Computed values

With GGA-PBEsol, we obtain for ZrCuSi (P63/mmc) a ρ_calc of 6.56 g/cm3 and a DOS at the Fermi level of 0.41 per eV per atom. Calculations on Cu2GeBr4 (Cmmm) with r2SCAN+rVV10 yield a ρ_calc of 4.86 g/cm3, an E_hull (compound itself excluded from the hull) of 97 meV/atom and an E_coh of 2.99 eV atom⁻¹. Calculations on Nb3Sb2Te5 (I-43m) with r²SCAN yield a ρ_calc of 7.96 g/cm3 and an E_coh of 4.04 eV atom⁻¹. With r²SCAN, we obtain for Cs2PbTa2O7 (Imm2, No. 44) a ρ_calc of 7.95 g/cm3 and an E_coh of 5.90 eV atom⁻¹.